Computed values

Formula	Symmetry	Theory	Remark	Result
ScSi2V	Pmn21, #31	PET-OMAD-S (machine-learned potential)	-	unit cell volume (8 atoms) 119.9 Å³
Sc2Si4Tc3	P21/c, #14	r2SCAN	-	conventional cell volume (Z = 2) 268.4 Å³; volume per atom 14.91 Å³
Ag3Cu2NiSb2	Amm2	PBE	doubtful: it relaxed to a cell whose proportions differ from the given one's by over 8%	volume of the conventional unit cell (Z = 2) 286.6 Å³; volume per atom 17.91 Å³
N2S2Tb2Ti	Cmce, #64	PBEsol	-	cell volume V 437.9 Å³; number of formula units Z 4
C13H19NO3	P-1, #2	r2SCAN+rVV10	-	unit-cell volume (72 atoms) 561.6 Å³
C54 Ge2Ti	-	HSE06	-	cell volume V 375.5 Å³; number of atoms in the cell 24; volume per atom 15.65 Å³
Ge3Si	P-6m2	GFN1-xTB (tight binding)	-	unit cell volume 189.7 Å³; number of formula units Z 2
BaCaGa4O8	Imm2	PET-OMAD-S (machine-learned potential)	-	volume of the unit cell (28 atoms) 388.1 Å³
Ge2Mn2Y	I4/mmm, #139	PET-OMat-S (machine-learned potential)	-	unit cell volume 168.2 Å³; number of atoms in the cell 10
GaAl2N2As	I-4m2	PET-OMat-S (machine-learned potential)	-	cell volume V 173.4 Å³; number of atoms in the cell 12; volume per atom 14.45 Å³
PbPdY2	Fm-3m, #225	PBE	-	unit cell volume 401.8 Å³; number of atoms in the cell 16; volume per atom 25.11 Å³
GdKS2	R-3m, #166	SevenNet-0 (machine-learned potential)	-	unit cell volume (hexagonal axes, Z = 3) 322.7 Å³